DFT results

We ran HSE06 on Ge3Pd4Pt4Si [I4mm] and found that its conventional cell volume is 373.7 Å³, its number of formula units Z is 2 and its volume per atom is 15.57 Å³. We ran r2SCAN on O7Sb2W [Pc] and found that its conventional cell volume is 254.4 Å³ and its number of atoms in the cell is 20. We ran HSE06 on GaO (gallium(II) oxide) [Imm2] and found that its conventional cell volume is 124.2 Å³, its number of atoms in the cell is 8 and its volume per atom is 15.52 Å³. We ran BEEF-vdW on RuTi3 [P4/mmm] and found that its conventional cell volume (4 atoms) is 63.58 Å³. When F6OsRb2 [Fm-3m] is calculated with SevenNet-l3i5 (machine-learned potential), the conventional cell volume is 672.4 Å³, the number of formula units Z is 4 and the volume per atom is 18.68 Å³. When AlN2Ti2V [Imm2] is calculated with PBEsol, the conventional cell volume is 138.7 Å³, the number of formula units Z is 2 and the volume per atom is 11.56 Å³. When CuGe4La2Pt [Amm2] is calculated with PBEsol, the conventional cell volume is 321.9 Å³, the number of formula units Z is 2 and the volume per atom is 20.12 Å³. When Ba3SrRu2O9 [P-3m1] is calculated with SevenNet-0 (machine-learned potential), the conventional cell volume is 233.1 Å³ and the number of formula units Z is 1.